Calculated properties

Calculations on SrPt5Si (P4/mmm) with DFT-r2SCAN yield a total magnetic moment per formula unit of 0.00 μB.
With DFT-r2SCAN, we obtain for Cu2GeO4 (P2/m) a total magnetic moment of 0.00 μB per formula unit.
Calculations on monoclinic VO2F (Cc, #9) with r²SCAN+rVV10 yield a magnetic moment of 0.00 μB/formula unit.
Calculations on tetragonal GdErV2O8 (I-4m2, #119) with DFT-HSE06 (remark: another spin order may be lower) yield a net magnetic moment of 10.00 μB/formula unit.
With r²SCAN+rVV10, we obtain for Ba2BiGaO6 (Fm-3m) a net magnetic moment of 0.00 μB per formula unit.
With DFT-r2SCAN, we obtain for orthorhombic Hf2RuTiO8 (Cmmm, #65) (remark: another spin order may be lower) a magnetic moment of 2.00 μB per formula unit.
Calculations on cubic Sc6Ir7Ga16 (Fm-3m, #225) with DFT-r2SCAN yield a magnetic moment of 0.00 μB per formula unit.
Calculations on tetragonal Mn3O4 (I41/amd, #141) with MS2 (remark: in its own antiferromagnetic order) yield a total magnetic moment of 0.00 μB per formula unit.
With optB86b-vdW, we obtain for triclinic PdSeI2 (P-1, #2) a magnetic moment of 0.00 μB per formula unit.
Calculations on tetragonal CoGeO4 (I41md, #109) with DFT-r2SCAN yield a total spin moment of 1.00 μB per formula unit.
Calculations on orthorhombic MgZn5O6 (Cmmm, #65) with DFT-r2SCAN yield a total spin moment of 0.00 μB per formula unit.
With PBEsol+SOC, we obtain for K2CuF2Br2 (C2/m) (remark: another spin order may be lower) a magnetic moment of 0.99 μB/formula unit.